Calculated properties

Sn3Si2 [Imm2]
functional: LDA
cell volume (20 atoms): 559.6 Å³
volume per atom: 27.98 Å³

LiBaAlAs<sub>2</sub> [I-4m2]
functional: r²SCAN
volume of the conventional unit cell: 230.3 Å³
number of atoms in the cell: 10

Rb2BaAu4Te4 [Pmm2]
functional: r²SCAN
unit cell volume: 412.7 Å³
number of formula units Z: 1

CaAuCuSi<sub>2</sub> [F222]
functional: PET-OMat-S (machine-learned potential)
unit cell volume: 355.3 Å³
number of formula units Z: 4

In<sub>8</sub>P<sub>3</sub>Sb<sub>5</sub> [Cm]
functional: r²SCAN
unit-cell volume: 1007 Å³
number of formula units Z: 2
volume per atom: 31.46 Å³

ZnAg2SnTe4 [I-42m]
functional: GGA-PBEsol
unit-cell volume (Z = 2): 499.1 Å³
volume per atom: 31.20 Å³

ZnMg2S3 [P3m1]
functional: LDA
unit cell volume: 124.0 Å³
number of atoms in the cell: 6
volume per atom: 20.66 Å³

TiTaSbO6 [P-1]
functional: r2SCANh
volume of the unit cell (18 atoms): 219.2 Å³

BaY<sub>3</sub>Pd [Pm-3m]
functional: PET-OMat-S (machine-learned potential)
cell volume V: 176.5 Å³
number of formula units Z: 1
volume per atom: 35.31 Å³

ErSi<sub>2</sub> [P6/mmm]
functional: revTPSS
conventional cell volume (3 atoms): 54.24 Å³

MgSnF6 [Fm-3m]
functional: r²SCAN
unit cell volume (Z = 4): 488.9 Å³
volume per atom: 15.28 Å³

Cd<sub>2</sub>SnPbPAs<sub>3</sub> [P1]
functional: HSE
conventional cell volume: 227.0 Å³
number of formula units Z: 1
volume per atom: 28.38 Å³

Ta<sub>2</sub>Pt<sub>9</sub>Zn [P4/mmm]
functional: r²SCAN
cell volume: 184.6 Å³
number of formula units Z: 1

Na<sub>2</sub>PtC<sub>2</sub> [P-3m1]
functional: GGA-PBE
volume of the conventional unit cell (5 atoms): 93.98 Å³
volume per atom: 18.80 Å³

LaRhNiSnAs [P4/nmm]
functional: r2SCAN+rVV10
cell volume V (10 atoms): 191.1 Å³
volume per atom: 19.11 Å³

TaS<sub>2</sub> [R-3m]
functional: LDA
conventional cell volume (hexagonal axes): 166.8 Å³
number of formula units Z: 3